Computed values

Q: What does r2SCAN meta-GGA give for Al<sub>2</sub>Ga<sub>2</sub>GeO<sub>8</sub> (#12) (at T = 300 K)?
A: The median v<sub>g</sub> (heat carriers, highest-κ direction) is 3.3 km/s and the median lifetime of heat-carrying phonons along the direction of highest thermal conductivity is 11 ps.

Task: estimate the r2SCAN meta-GGA result for CaTa2O6 (C2/m) (at 300 K).
Answer: median v<sub>g</sub> (heat carriers, highest-κ direction) 2.3 km/s and median lifetime of heat-carrying phonons along the direction of highest thermal conductivity 8.5 ps

Q: What does r²SCAN+rVV10 give for AlGaS<sub>3</sub> (#36) (at T = 300 K)?
A: The median v<sub>g</sub> (heat carriers, highest-κ direction) is 3.0 km/s and the median lifetime of heat-carrying phonons along the direction of highest thermal conductivity is 16 ps.

Q: What does r2SCAN meta-GGA give for Sr<sub>2</sub>BN<sub>2</sub>I (#11) (at T = 300 K)?
A: The median group velocity of heat-carrying phonons along the direction of lowest thermal conductivity is 1.1 km/s and the median relaxation time τ of the heat carriers in the most thermally resistive direction is 12 ps.

Q: What does r²SCAN+rVV10 give for Ga<sub>5</sub>AgSe<sub>8</sub> (#111) (at T = 600 K)?
A: The median group velocity of heat-carrying phonons along the direction of lowest thermal conductivity is 1.5 km/s and the median relaxation time τ of the heat carriers in the most thermally resistive direction is 36 ps.

Q: What does r2SCAN meta-GGA give for MoPt2-type VPt2 (Immm) (at 300 K)?
A: The median group velocity of heat-carrying phonons along the direction of lowest thermal conductivity is 1.7 km/s and the median relaxation time τ of the heat carriers in the most thermally resistive direction is 12 ps.

Q: What does r²SCAN+rVV10 give for MnSr<sub>3</sub>As<sub>3</sub> (#62) (at T = 300 K)?
A: The median v<sub>g</sub> (heat carriers, highest-κ direction) is 1.5 km/s and the median lifetime of heat-carrying phonons along the direction of highest thermal conductivity is 6.4 ps.

Q: What does r2SCAN meta-GGA give for YMgCuP2 (P3m1) (at 300 K)?
A: The median group velocity of heat-carrying phonons along the direction of lowest thermal conductivity is 2.0 km/s and the median relaxation time τ of the heat carriers in the most thermally resistive direction is 5.6 ps.

Q: What does r2SCAN meta-GGA give for Pt<sub>3</sub>Ca<sub>2</sub>O<sub>8</sub> (#12) (at T = 300 K)?
A: The median group velocity of heat-carrying phonons along the direction of lowest thermal conductivity is 1.7 km/s and the median relaxation time τ of the heat carriers in the most thermally resistive direction is 42 ps.

Q: What does r2SCAN meta-GGA give for KCuHfS3 (Cmcm) (at 300 K)?
A: The median group velocity of heat-carrying phonons along the direction of lowest thermal conductivity is 1.4 km/s and the median relaxation time τ of the heat carriers in the most thermally resistive direction is 14 ps.

Task: estimate the r2SCAN meta-GGA result for Ca2NCl (R-3m) (at 600 K).
Answer: median v<sub>g</sub> (heat carriers, highest-κ direction) 2.4 km/s and median lifetime of heat-carrying phonons along the direction of highest thermal conductivity 1.7 ps

Task: estimate the r²SCAN+rVV10 result for MnGdCsSe<sub>3</sub> (#63) (at T = 300 K).
Answer: median v<sub>g</sub> (heat carriers, highest-κ direction) 1.2 km/s and median lifetime of heat-carrying phonons along the direction of highest thermal conductivity 8.8 ps

Q: What does r²SCAN+rVV10 give for GeAsP (#4) (at T = 300 K)?
A: The median v<sub>g</sub> (heat carriers, highest-κ direction) is 2.1 km/s and the median lifetime of heat-carrying phonons along the direction of highest thermal conductivity is 57 ps.

Q: What does r2SCAN meta-GGA give for Mo<sub>2</sub>Cu<sub>3</sub>O<sub>9</sub> (#2) (at T = 300 K)?
A: The median v<sub>g</sub> of heat-carrying phonons is 1.8 km/s.

Q: What does r2SCAN meta-GGA give for Ca<sub>3</sub>BN<sub>3</sub> (#123) (at T = 600 K)?
A: The median v<sub>g</sub> (heat carriers, highest-κ direction) is 2.9 km/s and the median lifetime of heat-carrying phonons along the direction of highest thermal conductivity is 2.2 ps.

Task: estimate the r²SCAN+rVV10 result for SnSeS (#12) (at T = 300 K).
Answer: median v<sub>g</sub> (heat carriers, highest-κ direction) 2.3 km/s and median lifetime of heat-carrying phonons along the direction of highest thermal conductivity 19 ps

Task: estimate the r²SCAN+rVV10 result for mitrofanovite Pt<sub>3</sub>Te<sub>4</sub> (at T = 300 K).
Answer: median group velocity of heat-carrying phonons along the direction of lowest thermal conductivity 0.86 km/s and median relaxation time τ of the heat carriers in the most thermally resistive direction 73 ps

Q: What does r2SCAN meta-GGA give for CaH<sub>2</sub>P<sub>2</sub>O<sub>7</sub> (calcium acid pyrophosphate) (#15) (at T = 300 K)?
A: The median group velocity of heat-carrying phonons along the direction of lowest thermal conductivity is 2.0 km/s and the median relaxation time τ of the heat carriers in the most thermally resistive direction is 9.0 ps.

Q: What does r2SCAN meta-GGA give for CuMgO2 (I41/amd) (at 300 K)?
A: The median v<sub>g</sub> (heat carriers, highest-κ direction) is 3.2 km/s and the median lifetime of heat-carrying phonons along the direction of highest thermal conductivity is 16 ps.

Task: estimate the r²SCAN+rVV10 result for SnCdTl<sub>2</sub>S<sub>4</sub> (#121) (at T = 300 K).
Answer: median group velocity of heat-carrying phonons along the direction of lowest thermal conductivity 0.82 km/s and median relaxation time τ of the heat carriers in the most thermally resistive direction 1.9 ps

Q: What does r²SCAN+rVV10 give for MgHgSe2 (P3m1) (at 300 K)?
A: The median group velocity of heat-carrying phonons along the direction of lowest thermal conductivity is 1.3 km/s and the median relaxation time τ of the heat carriers in the most thermally resistive direction is 41 ps.

Task: estimate the r²SCAN+rVV10 result for AmOBr (americium oxybromide) (#129) (at T = 300 K).
Answer: median v<sub>g</sub> (heat carriers, highest-κ direction) 1.6 km/s and median lifetime of heat-carrying phonons along the direction of highest thermal conductivity 12 ps

Task: estimate the r2SCAN meta-GGA result for TiPdO<sub>4</sub> (#65) (at T = 600 K).
Answer: median v<sub>g</sub> (heat carriers, highest-κ direction) 3.7 km/s and median lifetime of heat-carrying phonons along the direction of highest thermal conductivity 2.0 ps

Task: estimate the r²SCAN+rVV10 result for InBiS<sub>3</sub> (#11) (at T = 300 K).
Answer: median group velocity of heat-carrying phonons along the direction of lowest thermal conductivity 1.1 km/s and median relaxation time τ of the heat carriers in the most thermally resistive direction 34 ps